Simulation summary

Within HSE06 hybrid DFT, CeF8K2Rb (I-4m2) is found to have a calculated bandgap energy of 0.20 eV. Within HSE06 hybrid DFT, Ca4H3F5 (Pm) is found to have a calculated bandgap energy of 5.88 eV. F35Li6Nb5OW (P1) was studied in optB86b-vdW, where its calculated bandgap energy equals 4.37 eV. BiKO2 (C2/c) was studied in HSE06 hybrid DFT, where its calculated bandgap energy equals 2.87 eV. C7H5BrN2 (P21/c) was studied in r2SCAN+rVV10, where its calculated bandgap energy equals 3.22 eV. Within HSE06 hybrid DFT, C10H14O5 (P-1) is found to have a calculated bandgap energy of 4.43 eV. Within r2SCAN meta-GGA, Pb5SrTe6 (C2/m) is found to have a calculated bandgap energy of 1.41 eV. CrTi4Zn3 (P4/mmm) was studied in r2SCAN meta-GGA, where its calculated bandgap energy equals 0.00 eV. Within HSE06 hybrid DFT, CsScH2As2O8 (P-1) is found to have a calculated bandgap energy of 6.10 eV. CoSi2Al6 (P-62m) (on the lattice of CoGa2Al6) was studied in GGA-PBEsol, where its calculated bandgap energy equals 0.00 eV. Within RS-DDH, AlScN2 (C2/m) (+3% biaxial strain in the (100) plane, other dimensions held) is found to have a calculated bandgap energy of 1.92 eV. LiMgNaSbSe4Tl (P63mc) was studied in G0W0 with spin-orbit coupling, where its calculated bandgap energy equals 1.21 eV. AsFrSr (P4/nmm) was studied in HSE06 hybrid DFT, where its calculated bandgap energy equals 1.35 eV. ScAgF4 (P21/c) was studied in GGA-PBEsol, where its calculated bandgap energy equals 2.13 eV. Within evGW0, YAl3N4 (Cm) is found to have a calculated bandgap energy of 4.24 eV. Within HSE06 hybrid DFT, SSe3Zn4 (P-43m) is found to have a calculated bandgap energy of 2.64 eV.